With r²SCAN, we obtain for Zn2InSbO6 (space group No. 146) a Fröhlich α (electrons) of 1.23, a stabilisation energy of the electron polaron of 76 meV, a polaronic electron mass of 0.29 mₑ, a dimensionless Fröhlich hole–phonon coupling constant of 5.52 and a mean longitudinal optical phonon energy of 61 meV. With r2SCAN+rVV10 and r2SCAN, we obtain for InSbS (space group Cm) a Fröhlich α (electrons) of 0.398, a stabilisation energy of the electron polaron of 9.9 meV, a polaronic electron mass of 0.24 mₑ, a dimensionless Fröhlich hole–phonon coupling constant of 0.689, an Eb (hole polaron) of 17 meV and an effective mass of the hole polaron of 0.60 mₑ. Calculations on MgCd3Te4 (space group No. 38) with r2SCAN+rVV10 and r2SCAN yield a Fröhlich α (electrons) of 0.375, a stabilisation energy of the electron polaron of 8.4 meV, a polaronic electron mass of 0.13 mₑ, a dimensionless Fröhlich hole–phonon coupling constant of 0.829, an Eb (hole polaron) of 19 meV and a mean longitudinal optical phonon energy of 22 meV. With r2SCAN+rVV10 and r2SCAN, we obtain for alpha-BeI2 (space group Ibam) a Fröhlich α (electrons) of 0.834, a stabilisation energy of the electron polaron of 48 meV, a polaronic electron mass of 0.99 mₑ and a mean longitudinal optical phonon energy of 56 meV. Calculations on Zn3Al2S6 (space group No. 146) with r²SCAN yield a Fröhlich α (electrons) of 0.714, a stabilisation energy of the electron polaron of 30 meV, a polaronic electron mass of 0.28 mₑ, a dimensionless Fröhlich hole–phonon coupling constant of 2.06, an Eb (hole polaron) of 89 meV and an effective mass of the hole polaron of 2.8 mₑ. Calculations on CaMg2Al2N4 (space group No. 8) with r²SCAN yield a Fröhlich α (electrons) of 1.26, a stabilisation energy of the electron polaron of 79 meV, a polaronic electron mass of 0.41 mₑ, a dimensionless Fröhlich hole–phonon coupling constant of 2.48, an Eb (hole polaron) of 158 meV and an effective mass of the hole polaron of 2.0 mₑ. With r²SCAN, we obtain for CoPSe (space group No. 61) a Fröhlich α (electrons) of 0.184, a stabilisation energy of the electron polaron of 9.0 meV, a polaronic electron mass of 1.5 mₑ, a dimensionless Fröhlich hole–phonon coupling constant of 0.113, an Eb (hole polaron) of 5.5 meV and an effective mass of the hole polaron of 0.56 mₑ. Calculations on Sr5Bi2O2 (space group No. 123) with r2SCAN+rVV10 and r2SCAN yield a Fröhlich α (electrons) of 0.995, a stabilisation energy of the electron polaron of 27 meV, a polaronic electron mass of 0.27 mₑ, a dimensionless Fröhlich hole–phonon coupling constant of 1.04, an Eb (hole polaron) of 27 meV and an effective mass of the hole polaron of 0.36 mₑ. With r2SCAN+rVV10 and r2SCAN, we obtain for SiAsS (space group No. 2) a Fröhlich α (electrons) of 0.337, a stabilisation energy of the electron polaron of 19 meV, a polaronic electron mass of 0.72 mₑ, a dimensionless Fröhlich hole–phonon coupling constant of 0.486, an Eb (hole polaron) of 27 meV and an effective mass of the hole polaron of 1.4 mₑ. Calculations on Y4Zr3O12 (space group No. 1) with r²SCAN yield a Fröhlich α (electrons) of 4.15, a stabilisation energy of the electron polaron of 319 meV, a polaronic electron mass of 7.5 mₑ and a mean longitudinal optical phonon energy of 72 meV. Calculations on δ-GeS2 (space group No. 142) with r2SCAN+rVV10 and r2SCAN yield a Fröhlich α (electrons) of 0.670, a stabilisation energy of the electron polaron of 28 meV, a polaronic electron mass of 0.70 mₑ, a dimensionless Fröhlich hole–phonon coupling constant of 1.29, an Eb (hole polaron) of 54 meV and an effective mass of the hole polaron of 2.7 mₑ. With r²SCAN, we obtain for ScAlO3 perovskite (space group No. 62) a Fröhlich α (electrons) of 5.18, a stabilisation energy of the electron polaron of 477 meV, a dimensionless Fröhlich hole–phonon coupling constant of 3.28, an Eb (hole polaron) of 298 meV and a mean longitudinal optical phonon energy of 86 meV. Calculations on K2GeF6 (space group P-3m1) with r²SCAN yield a Fröhlich α (electrons) of 5.44, a stabilisation energy of the electron polaron of 215 meV, a polaronic electron mass of 3.3 mₑ and a mean longitudinal optical phonon energy of 37 meV. Calculations on RbLaO2 (space group R-3m) with r²SCAN yield a Fröhlich α (electrons) of 3.06, a stabilisation energy of the electron polaron of 175 meV, a polaronic electron mass of 1.4 mₑ and a mean longitudinal optical phonon energy of 55 meV. With r2SCAN+rVV10 and r2SCAN, we obtain for CsPrS2 (space group No. 194) a Fröhlich α (electrons) of 2.03, a stabilisation energy of the electron polaron of 68 meV, a polaronic electron mass of 0.82 mₑ and a mean longitudinal optical phonon energy of 33 meV. Calculations on antifluorite Rb2O (space group No. 225) with r2SCAN+rVV10 and r2SCAN yield a Fröhlich α (electrons) of 2.19, a stabilisation energy of the electron polaron of 88 meV, a polaronic electron mass of 0.55 mₑ, a dimensionless Fröhlich hole–phonon coupling constant of 7.01 and a mean longitudinal optical phonon energy of 39 meV. With r2SCAN+rVV10 and r2SCAN, we obtain for Cd4Te3S (space group Pmn21) a Fröhlich α (electrons) of 0.360, a stabilisation energy of the electron polaron of 8.6 meV, a polaronic electron mass of 0.11 mₑ, a dimensionless Fröhlich hole–phonon coupling constant of 0.853, an Eb (hole polaron) of 20 meV and a mean longitudinal optical phonon energy of 24 meV. Calculations on LaSi3N5 (space group P212121) with r²SCAN yield a Fröhlich α (electrons) of 3.40, a stabilisation energy of the electron polaron of 230 meV, a dimensionless Fröhlich hole–phonon coupling constant of 3.05, an Eb (hole polaron) of 205 meV and a mean longitudinal optical phonon energy of 65 meV. With r²SCAN, we obtain for K3MoO3(PO4) (space group No. 12) a Fröhlich α (electrons) of 12.8, a dimensionless Fröhlich hole–phonon coupling constant of 19.9 and a mean longitudinal optical phonon energy of 39 meV. With r²SCAN, we obtain for half-Heusler YPtSb a Fröhlich α (electrons) of 0.026, a stabilisation energy of the electron polaron of 0.50 meV, a polaronic electron mass of 0.053 mₑ, a dimensionless Fröhlich hole–phonon coupling constant of 0.054, an Eb (hole polaron) of 1.1 meV and an effective mass of the hole polaron of 0.25 mₑ. With r2SCAN+rVV10 and r2SCAN, we obtain for La3NSe3 (space group No. 62) a Fröhlich α (electrons) of 1.49, a stabilisation energy of the electron polaron of 48 meV, a polaronic electron mass of 0.75 mₑ, a dimensionless Fröhlich hole–phonon coupling constant of 1.72, an Eb (hole polaron) of 56 meV and an effective mass of the hole polaron of 1.0 mₑ. With r²SCAN, we obtain for orthorhombic SrPbO3 a Fröhlich α (electrons) of 1.68, a stabilisation energy of the electron polaron of 84 meV, a polaronic electron mass of 0.80 mₑ and a mean longitudinal optical phonon energy of 49 meV. With r²SCAN, we obtain for Ga(IO3)3 (space group No. 173) a Fröhlich α (electrons) of 1.99, a stabilisation energy of the electron polaron of 120 meV, a polaronic electron mass of 1.3 mₑ and a mean longitudinal optical phonon energy of 59 meV. Calculations on CsTbCdTe3 (space group No. 63) with r2SCAN+rVV10 and r2SCAN yield a Fröhlich α (electrons) of 1.79, a stabilisation energy of the electron polaron of 29 meV, a polaronic electron mass of 0.77 mₑ, a dimensionless Fröhlich hole–phonon coupling constant of 1.67, an Eb (hole polaron) of 27 meV and an effective mass of the hole polaron of 0.62 mₑ.